Within PBEsol+DMFT, C40 VSi₂ is found to have an electronic heat capacity coefficient γ of 7.020 mJ/(mol K²). Experimentally, VSi2 (P6422) has a Sommerfeld coefficient of 6.06 mJ/(mol K²) (low-temperature specific heat).
Fe₅B₂Ge (No. 140) was studied in PBEsol+DMFT, where its electronic heat capacity coefficient γ equals 119.68 mJ/(mol K²).